Computed values

formula & space group & theory & result \\
\hline
SrRh2GaGe & P4/nmm & r2SCAN & average Bader volume of Sr 17.3 Å^3; average Bader volume of Rh 21.5 Å^3; average Bader volume of Ga 15.8 Å^3; average Bader volume of Ge 17.4 Å^3 \\
Tm(OH)2Cl & P21/m & r²SCAN+rVV10 & average Bader volume of Tm 12.2 Å^3; average Bader volume of O 12.6 Å^3; average Bader volume of H 2.1 Å^3; average Bader volume of Cl 25.7 Å^3 \\
FePt & #141 & r2SCAN & average Bader volume of Fe 10.2 Å^3; average Bader volume of Pt 17.8 Å^3 \\
KFe(CO$_3$)$_2$ & #148 & r²SCAN+U & average Bader volume of K 19.2 Å^3; average Bader volume of Fe 7.6 Å^3; average Bader volume of C 3.2 Å^3; average Bader volume of O 14.7 Å^3 \\
C10H12N2O11S2U & P-1 & r²SCAN+rVV10 & average Bader volume of N 13.5 Å^3; average Bader volume of H 4.3 Å^3; average Bader volume of U 14.5 Å^3; average Bader volume of C 10.4 Å^3; average Bader volume of O 16.9 Å^3; average Bader volume of S 3.6 Å^3 \\
C$_5$H$_9$FN$_2$O$_3$ & #19 & r²SCAN+rVV10 & average Bader volume of C 6.3 Å^3; average Bader volume of H 4.0 Å^3; average Bader volume of O 17.2 Å^3; average Bader volume of N 14.7 Å^3; average Bader volume of F 15.2 Å^3 \\
Co$_2$O$_3$F & #63 & r²SCAN+U & average Bader volume of Co 7.0 Å^3; average Bader volume of O 10.3 Å^3; average Bader volume of F 10.0 Å^3 \\
Ni$_4$(PO$_4$)$_3$ & #122 & r²SCAN+U & average Bader volume of Ni 8.5 Å^3; average Bader volume of P 2.8 Å^3; average Bader volume of O 12.6 Å^3 \\
Sr$_9$Pb$_3$N$_2$ & #164 & r2SCAN & average Bader volume of Sr 22.8 Å^3; average Bader volume of Pb 63.6 Å^3; average Bader volume of N 20.4 Å^3 \\
BiAlO$_3$ & #99 & r2SCAN & average Bader volume of Bi 17.2 Å^3; average Bader volume of Al 3.4 Å^3; average Bader volume of O 12.8 Å^3 \\
FeTi3Sb2(PO4)6 & R3 & r²SCAN+U & average Bader volume of Fe 9.9 Å^3; average Bader volume of Ti 7.8 Å^3; average Bader volume of Sb 22.4 Å^3; average Bader volume of P 2.8 Å^3; average Bader volume of O 16.0 Å^3 \\
UAsSe4 & P2/m & r²SCAN+rVV10 & average Bader volume of U 19.7 Å^3; average Bader volume of As 17.7 Å^3; average Bader volume of Se 31.9 Å^3 \\
ordered In$_{0.5}$Al$_{0.5}$As & #160 & r²SCAN+rVV10 & average Bader volume of In 22.3 Å^3; average Bader volume of Al 8.0 Å^3; average Bader volume of As 35.4 Å^3 \\
Ti$_5$NbFe$_6$ & #71 & r2SCAN & average Bader volume of Ti 10.2 Å^3; average Bader volume of Nb 14.7 Å^3; average Bader volume of Fe 16.5 Å^3 \\
HfAu$_2$Zn$_8$ & #71 & r2SCAN & average Bader volume of Hf 14.3 Å^3; average Bader volume of Au 22.2 Å^3; average Bader volume of Zn 14.6 Å^3 \\
Ir$_4$Pt & #87 & r2SCAN & average Bader volume of Ir 14.3 Å^3; average Bader volume of Pt 14.6 Å^3 \\
DyPdGe & #59 & r2SCAN & average Bader volume of Dy 16.3 Å^3; average Bader volume of Pd 21.5 Å^3; average Bader volume of Ge 20.0 Å^3 \\
SmRh$_2$B$_2$C & #139 & r2SCAN & average Bader volume of Sm 16.4 Å^3; average Bader volume of Rh 16.3 Å^3; average Bader volume of B 5.5 Å^3; average Bader volume of C 14.8 Å^3 \\
Ba3Be2O5 & P21/c & r2SCAN & average Bader volume of Ba 24.7 Å^3; average Bader volume of Be 1.6 Å^3; average Bader volume of O 17.7 Å^3 \\
MnCu$_5$Al$_6$ & #71 & r2SCAN & average Bader volume of Mn 17.9 Å^3; average Bader volume of Cu 17.5 Å^3; average Bader volume of Al 8.3 Å^3 \\
Fe$_2$Co$_4$AlSi & #166 & r2SCAN & average Bader volume of Fe 10.4 Å^3; average Bader volume of Co 12.8 Å^3; average Bader volume of Al 5.2 Å^3; average Bader volume of Si 11.8 Å^3 \\
Pu$_3$Sb & #221 & r²SCAN+rVV10 & average Bader volume of Pu 24.6 Å^3; average Bader volume of Sb 32.1 Å^3 \\
Ni$_2$Pd & #62 & r2SCAN & average Bader volume of Ni 10.8 Å^3; average Bader volume of Pd 14.9 Å^3 \\
Na$_2$InCrF$_8$ & #65 & r²SCAN+U & average Bader volume of Na 7.8 Å^3; average Bader volume of In 11.9 Å^3; average Bader volume of Cr 7.7 Å^3; average Bader volume of F 15.6 Å^3 \\